crystal  symmetry  system  theory  remark  result
rhombohedral ZnInGaO$_{4}$ (zinc indium gallium oxide)  R3m  $\mathrm{Pb_{In}}$ defect  r2SCAN with HSE06 band edges  -  unpaired electrons (charge +1) 0.00; unpaired electrons (charge 0) 1; unpaired electrons (charge -1) 0.00
TlBiS2  R-3m  Cr on Bi's site  r2SCAN+rVV10 with HSE06 band edges  -  unpaired electrons (charge 0) 3
orthorhombic BaTi$_{2}$O$_{5}$ (barium titanium oxide)  Pnma  $\mathrm{Ba_{i}}$ defect  r2SCAN with HSE06 band edges  further charges may be stable  unpaired electrons (charge +2) 0.00; unpaired electrons (charge +1) 1
orthorhombic Ba$_{2}$AgSi$_{3}$ (barium silver silicide)  Fddd  $\mathrm{B_{Si}}$ defect, Wyckoff site 16f, x = 0.12, y = 0.47, z = 0.12  r2SCAN with HSE06 band edges  further charges may be stable  unpaired electrons (charge 0) 1